tetragonal Ga2IrZr2 [P4/mnc]
functional: DFT-r2SCAN
average Bader volume of Zr: 14.5 Å^3
average Bader volume of Ir: 24.7 Å^3
average Bader volume of Ga: 17.0 Å^3

hexagonal Ca2Sr7 [P-62m]
functional: DFT-r2SCAN
net magnetic moment μ: 0.00 Bohr magnetons per atom

tetragonal O6ScSnTa [P4_2nm]
functional: DFT-r2SCAN
volume: 11.9 Å3/atom

rhombohedral potassium ytterbium diselenide (KYbSe2) [R-3m]
functional: r2SCAN+rVV10
elastic constant C11: 74.3 GPa
elastic constant C12: 21.1 GPa
elastic constant C13: 26.1 GPa
elastic constant C33: 62.2 GPa
elastic constant C44: 26.3 GPa
elastic constant C14: 11.7 GPa

tetragonal K3NO3 (310) surface [I4cm], terminated by K over K2O2, from the bulk band edges
functional: DFT-r2SCAN
CBM depth below vacuum: 1.88 eV

cubic Ag3CaO12Pd4 [Im-3]
functional: DFT-r2SCAN
elastic shear modulus: 55.4 GPa
Young's modulus: 152 GPa
Poisson ratio: 0.37
theoretical density: 7.26 g/cm3
bulk modulus B: 195 GPa
universal anisotropy index A^U: 0.12

trigonal In3Pt2 [P-3m1], temperature: 300 K
functional: DFT-r2SCAN
median MFP of heat-carrying phonons: 26 nm
median v_g (heat carriers): 1.8 km s⁻¹
median relaxation time τ of the heat carriers: 11 ps

cubic HfMnRhRu [F-43m]
functional: DFT-r2SCAN
elastic shear modulus: 87.7 GPa
Young's modulus: 228 GPa
Poisson ratio: 0.30
theoretical density: 11.7 g/cm3
bulk modulus B: 191 GPa
universal anisotropy index A^U: 0.05